DFT results

formula & space group & functional & remark & result \\
\hline
NbPtSSe$_{3}$ & P3m1, #156 & r²SCAN+D3(BJ) & - & density ρ 7.174 g/cm³; mean nearest-neighbour (NN) spacing 2.515 angstrom; cell length a 3.576 angstrom; unit-cell parameter c 11.64 angstrom; average distance from the Nb site to its 6 nearest neighbors 2.566 angstrom \\
Ag$_{3}$Cl$_{4}$ & R$\bar{3}$m, #166 & r²SCAN+rVV10 & - & density ρ 5.03 g/cm³; atomisation energy per atom 2.72 eV atom⁻¹; density of states at the Fermi level 0.962 per eV per atom \\
GaGeRuO6 & P42nm & r2SCAN & - & density ρ 6.26 g/cm³; decomposition energy ΔE$_{d}$ (compound minus competing phases) 19 meV atom⁻¹; atomisation energy per atom 4.91 eV atom⁻¹ \\
amorphous Co70Fe18P12 & - & r2SCAN & a learned potential made the glass & density ρ 8.197 g/cm³; ⟨CN⟩ 12.355; bond length averaged over all bonds 2.508 angstrom; energy of formation ΔE$_{f}$ -0.037 eV atom⁻¹ \\
CuF & Cmcm & r2SCAN & - & density ρ 5.64 g/cm³; atomisation energy per atom 3.53 eV atom⁻¹ \\
Mg$_{4}$PdZn$_{2}$ & R$\bar{3}$m, #166 & r2SCAN & - & density ρ 4.297 g/cm³; mean nearest-neighbour (NN) spacing 2.717 angstrom; cell length a 4.537 angstrom; unit-cell parameter c 21.75 angstrom; average distance from the Zn site to its 11 nearest neighbors 2.865 angstrom \\
CaZnSn$_{2}$ & R3m, #160 & r2SCAN & - & density ρ 5.34 g/cm³; decomposition energy ΔE$_{d}$ (compound minus competing phases) 42 meV atom⁻¹; atomisation energy per atom 2.92 eV atom⁻¹; density of states at the Fermi level 0.11 per eV per atom \\
ScZrCoSi$_{2}$ & C2/m, #12 & r2SCAN & - & density ρ 5.25 g/cm³; decomposition energy ΔE$_{d}$ (compound minus competing phases) -2 meV atom⁻¹; atomisation energy per atom 5.62 eV atom⁻¹; density of states at the Fermi level 0.43 per eV per atom \\
ordered Mg$_{0.4}$Cd$_{0.2}$Zn$_{0.4}$O & I$\bar{4}$m2, #119 & PBEsol & - & density ρ 4.883 g/cm³; mean nearest-neighbour (NN) spacing 1.998 angstrom; cell length a 3.300 angstrom; unit-cell parameter c 23.22 angstrom; average distance from the O site to its 4 nearest neighbors 2.020 angstrom \\
ScTiAs & P4/nmm, #129 & r2SCAN & - & density ρ 5.20 g/cm³; decomposition energy ΔE$_{d}$ (compound minus competing phases) -57 meV atom⁻¹; atomisation energy per atom 4.98 eV atom⁻¹; density of states at the Fermi level 0.78 per eV per atom \\
Mg$_{2}$Hf$_{2}$PdCdB$_{6}$ & P3m1, #156 & r2SCAN & - & density ρ 7.97 g/cm³; decomposition energy ΔE$_{d}$ (compound minus competing phases) 76 meV atom⁻¹; atomisation energy per atom 5.50 eV atom⁻¹; density of states at the Fermi level 0.19 per eV per atom \\
Li$_{7}$V$_{5}$S$_{12}$ & P$\bar{1}$, #2 & r2SCAN & - & density ρ 2.98 g/cm³; decomposition energy ΔE$_{d}$ (compound minus competing phases) 20 meV atom⁻¹; atomisation energy per atom 4.22 eV atom⁻¹ \\